Compound; Symmetry; Case; Method; Remark; Result
CaIr2; P63/mmc; -; r2SCAN; -; "avg. Bader charge (Ca) 1.37 e; avg. Bader charge (Ir) -0.68 e"
RbBaFe2Br8; P-1; -; r2SCAN+U+rVV10; -; net magnetic moment μ 0.0 Bohr magnetons per atom
RbMnOsO6; P312; 189Os Mössbauer resonance; r2SCAN; -; Os IS (vs. 189Ir source) -1.78 mm/s
Fe2CoPt6; Fmmm; -; r2SCAN + spin-orbit coupling; -; spin magnetisation 0.99 T
cubic V3Sb (110)/cubic AlP (110); -; -; r2SCAN+rVV10; -; "smallest cross-interface atomic separation 2.34 Å; dipole potential step across the interface -0.75 eV"
MgIr2Ga; P4/mmm; -; r2SCAN; -; "modulus of the gallium nuclear quadrupole coupling e²Qq/h 7.09 MHz; highest Ga NQR frequency 3.55 MHz"
Nb (110) bonded to tetragonal zirconia-structured HfO2 (101); -; -; r2SCAN+rVV10; -; interface distance d_int 1.38 Å
CaGdNi2Zn; Imm2; -; r2SCAN; -; "EFG tensor eigenvalue V_zz for Zn 7.68 ×10²¹ V/m²; η_Q(Zn) 0.48; modulus of the zinc nuclear quadrupole coupling e²Qq/h 22.6 MHz; highest Zn NQR frequency 6.52 MHz"
Pd4Pt; R-3m; -; r2SCAN; -; average imaginary part of the interband relative permittivity (800–2500 nm) 44
La3ZnGaSe7; P63; Mg dopant on a Ga site (Mg_Ga); r2SCAN+rVV10 with HSE06 band edges; further charges may be stable; "(0/-) CTL above the VBM 0.20 eV; (0/-) CTL below the CBM 2.26 eV"
Y2ZrN3; P-3m1; at a pressure of 16 GPa; r2SCAN+D3(BJ); -; volume 13 Å³ per atom
V2MoTe6; C2/m; uniaxial strain ε = +1.5% along [100]; r2SCAN+D3(BJ); -; average DOS within approximately ±0.2 eV of the Fermi level 0.347 states/eV per atom
GeAs; I4mm; -; SOGGA; -; average DOS within approximately ±0.4 eV of the Fermi level 0.260 states/eV per atom
WS2/ZnPS3 bilayer; -; -; r2SCAN+rVV10 with HSE06 band edges; -; CBM of the top layer relative to the bottom layer -0.449 eV
Cs2MgGeS4; Fddd; -; r2SCAN+rVV10; -; theoretical direct band gap 3.21 eV
Pd3InSb8; R-3; -; r2SCAN+rVV10; -; "C_abs/V of a small sphere in water (400–700 nm) 11 μm²/μm³; C_abs/V of a small sphere in water (700–1350 nm) 3.6 μm²/μm³"
Rh2O3(III)-type indium oxide; -; conduction-band electrons; HSE06 + spin-orbit coupling; -; "thermoelectric power (TEP) at 600 K with doping of 1e+18 per cubic centimetre -379 μV K⁻¹; thermoelectric power (TEP) at 600 K with doping of 1e+19 per cubic centimetre -191 μV K⁻¹; thermoelectric power (TEP) at 600 K with doping of 1e+20 per cubic centimetre -60 μV K⁻¹"
AlSiCN; P3m1; under biaxial strain of +2.4% in the (0001) plane; LDA; -; theoretical band gap E_g 3.5 eV
MgZn4Sn; F-43m; -; r2SCAN; -; "EFG tensor eigenvalue V_zz for Mg 0.00 ×10²¹ V/m²; EFG tensor eigenvalue V_zz for Zn -2.21 ×10²¹ V/m²; η_Q(Zn) 0.00; modulus of the zinc nuclear quadrupole coupling e²Qq/h 6.53 MHz; highest Zn NQR frequency 1.96 MHz; EFG tensor eigenvalue V_zz for Sn 0.00 ×10²¹ V/m²"
LaTiClF6; P63/mmc; -; derived from HSE06, and from the study of self-trapping (r2SCAN, with the carrier's self-interaction removed), with any spin-orbit correction; -; theoretical electron polaron level relative to the valence band maximum, with any spin-orbit correction to E_g 1.42 eV
CdI2/PbFI bilayer; -; -; r2SCAN+rVV10 with HSE06 band edges; -; CBM of the top layer relative to the bottom layer 0.643 eV
AgSnF5; C2/c; -; r2SCAN; has imaginary modes; "wavenumber of the most imaginary phonon mode -28 cm⁻¹; max. phonon frequency 652 cm⁻¹; highest zone-centre LO frequency 652 cm⁻¹"
PbSn0.5Ti0.5O3–SrHfO3 heterointerface on SrHfO3(001); -; -; a dielectric-dependent hybrid + spin-orbit coupling; this method failed a lab check: barrier for electrons; CBM of the second layer relative to the first layer 2.239 eV
Ti36N42H; P3; non-spin-polarized; r2SCAN; -; E_f -1.8 eV atom⁻¹